PtNiGa2 (space group P4/mmm) was studied in MACE-MPA-0 (machine-learned potential) (remark: doubtful: it relaxed to a cell whose proportions differ from the given one's by over 8%), where its unit-cell volume (Z = 1) equals 55.52 Å³.
Within r2SCAN+D4, GaAlIr<sub>2</sub>Te<sub>8</sub> (space group P2/m) is found to have a unit-cell volume of 305.0 Å³ and a number of formula units Z of 1.
Ga<sub>3</sub>AlN<sub>2</sub>AsP (space group Cm) was studied in PET-OMat-S (machine-learned potential), where its unit-cell volume (16 atoms) equals 260.5 Å³.
Within PET-OMat-S (machine-learned potential), LaAg<sub>2</sub>Au<sub>2</sub> (space group Immm) is found to have a unit-cell volume (10 atoms) of 221.9 Å³.
Cd<sub>2</sub>Mg<sub>2</sub>SSe<sub>3</sub> (space group Amm2) was studied in DFT-r2SCAN, where its unit-cell volume equals 425.6 Å³, its number of formula units Z equals 2 and its volume per atom equals 26.60 Å³.
Within DFT-PBEsol, rock-salt NaCl is found to have a unit-cell volume (8 atoms) of 176.4 Å³.
Within vdW-DF-cx, MgTlCl3 (space group Pm-3m) is found to have a unit-cell volume of 123.8 Å³ and a number of atoms in the cell of 5.
CaZn2TeO6 (space group R3) was studied in DFT-r2SCAN, where its unit-cell volume (hexagonal axes) equals 354.3 Å³ and its number of atoms in the cell equals 30.
Within DFT-HSE06, Hf<sub>3</sub>Ni<sub>2</sub>Si<sub>3</sub>Ge (space group Cm) is found to have a unit-cell volume of 273.0 Å³, a number of atoms in the cell of 18 and a volume per atom of 15.17 Å³.
CoCu<sub>2</sub>Al (space group P4mm) was studied in DFT-PBE, where its unit-cell volume equals 48.20 Å³, its number of formula units Z equals 1 and its volume per atom equals 12.05 Å³.
VMoZn<sub>4</sub> (space group F-43m) was studied in DFT-r2SCAN, where its unit-cell volume (Z = 4) equals 333.1 Å³.
BaPbF6 (space group R-3m) was studied in DFT-r2SCAN, where its unit-cell volume (hexagonal axes, Z = 3) equals 380.6 Å³.
Ti2CN (space group P4/mmm) was studied in PW91, where its unit-cell volume equals 39.65 Å³ and its number of atoms in the cell equals 4.
Within DFT-r2SCAN, Y3Pt8Ag (space group R3m) is found to have a unit-cell volume (hexagonal axes) of 658.1 Å³ and a number of atoms in the cell of 36.
Within DFT (LDA), Sc3GaAl3Ge2 (space group P-62m) is found to have a unit-cell volume of 151.5 Å³ and a number of formula units Z of 1.
MnCo<sub>5</sub> (space group P4/mmm) was studied in MEAM (force field), where its unit-cell volume (6 atoms) equals 67.08 Å³.
Within DFT-r2SCAN, ordered In<sub>0.5</sub>Al<sub>0.5</sub>Se (space group C2/c) is found to have a unit-cell volume of 438.0 Å³, a number of atoms in the cell of 16 and a volume per atom of 27.37 Å³.
FeNi<sub>3</sub>B<sub>2</sub> (space group Fmm2) was studied in revTPSS, where its unit-cell volume (24 atoms) equals 205.2 Å³.
Within optB86b-vdW, W<sub>4</sub>Se<sub>5</sub>Te<sub>3</sub> (space group P3m1) is found to have a unit-cell volume of 267.4 Å³ and a number of formula units Z of 1.
YGaF6 (space group Fm-3m) was studied in DFT-PBEsol, where its unit-cell volume equals 532.8 Å³ and its number of formula units Z equals 4.
Within PET-OMat-S (machine-learned potential), Pb<sub>2</sub>SeS (space group P4/mmm) is found to have a unit-cell volume of 114.4 Å³ and a number of formula units Z of 1.
CaNi2P2 (space group I4/mmm) was studied in DFT-PBEsol, where its unit-cell volume (10 atoms) equals 138.3 Å³ and its volume per atom equals 13.83 Å³.
Within OFR2, Hf<sub>3</sub>Pt<sub>2</sub>NiAl<sub>3</sub> (space group P-62m) is found to have a unit-cell volume (Z = 1) of 148.2 Å³.
Mn<sub>2</sub>CrGaO<sub>6</sub> (space group R3) was studied in PET-OMat-S (machine-learned potential), where its unit-cell volume (hexagonal axes) equals 314.8 Å³ and its number of atoms in the cell equals 30.